DFT results

CuS2BrO8 [C2/m, #12]
functional: r2SCAN+rVV10
nearest neighbours (S–O): 1.43 Å
nearest neighbours (Cu–O): 1.93 Å
nearest neighbours (Br–O): 1.97 Å

CsIrHF6 [P1, #1]
functional: DFT (r2SCAN)
site moments (Ir): 0.48 μB

Fe2BiO [I41/amd, #141]
functional: DFT (r2SCAN)
formation energy: -0.31 eV per atom

CuSe2(010) [Pnnm] on an InP(110) [F-43m] substrate
functional: r2SCAN+rVV10
remark: this method failed a lab check: work of separation
work of separation: 0.52 J/m²